SrAg2Ga in P63/mmc | DFT-r2SCAN | Vzz(Sr): -4.21 ×10²¹ V/m² | Sr-site field-gradient asymmetry parameter: 0.00 | modulus of the strontium nuclear quadrupole coupling e²Qq/h: 31.1 MHz | highest NQR transition frequency for Sr: 5.18 MHz | Vzz(Ag): 11.1 ×10²¹ V/m² | Ag-site field-gradient asymmetry parameter: 0.00
CaEuAu2Bi2 in P3m1 | r2SCAN+rVV10 | Vzz(Ca): 0.64 ×10²¹ V/m² | Ca-site field-gradient asymmetry parameter: 0.00 | modulus of the calcium nuclear quadrupole coupling e²Qq/h: 0.630 MHz | highest NQR transition frequency for Ca: 0.135 MHz | Vzz(Eu): 3.23 ×10²¹ V/m² | Eu-site field-gradient asymmetry parameter: 0.00
CaNi2Al3 in P6/mmm | DFT-r2SCAN | Vzz(Ca): 2.57 ×10²¹ V/m² | Ca-site field-gradient asymmetry parameter: 0.00 | modulus of the calcium nuclear quadrupole coupling e²Qq/h: 2.53 MHz | highest NQR transition frequency for Ca: 0.542 MHz | Vzz(Ni): 2.18 ×10²¹ V/m² | Ni-site field-gradient asymmetry parameter: 0.00
Na2AgAcCl6 in R3 | r2SCAN+rVV10 | Vzz(Ag): 1.80 ×10²¹ V/m² | Ag-site field-gradient asymmetry parameter: 0.00 | Vzz(Ac): 11.8 ×10²¹ V/m² | Ac-site field-gradient asymmetry parameter: 0.00
Pd5Al in Pnma | DFT-r2SCAN | Vzz(Al): 1.06 ×10²¹ V/m² | Al-site field-gradient asymmetry parameter: 0.08 | modulus of the aluminum nuclear quadrupole coupling e²Qq/h: 3.76 MHz | highest NQR transition frequency for Al: 1.13 MHz
CaRhSb in Pnma | DFT-r2SCAN | Vzz(Sb): 10.7 ×10²¹ V/m² | Sb-site field-gradient asymmetry parameter: 0.09 | modulus of the antimony nuclear quadrupole coupling e²Qq/h: 141 MHz | highest NQR transition frequency for Sb: 42.1 MHz
K2Fe(SO4)2·2H2O in P-1 | r2SCAN+U | Vzz(S): -1.53 ×10²¹ V/m² | S-site field-gradient asymmetry parameter: 0.87 | modulus of the sulfur nuclear quadrupole coupling e²Qq/h: 2.56 MHz | highest NQR transition frequency for S: 1.43 MHz
NiRh4Ge2 in R-3m | DFT-r2SCAN | Vzz(Ni): -0.86 ×10²¹ V/m² | Ni-site field-gradient asymmetry parameter: 0.00 | modulus of the nickel nuclear quadrupole coupling e²Qq/h: 3.36 MHz | highest NQR transition frequency for Ni: 1.68 MHz | Vzz(Ge): 0.17 ×10²¹ V/m² | Ge-site field-gradient asymmetry parameter: 0.00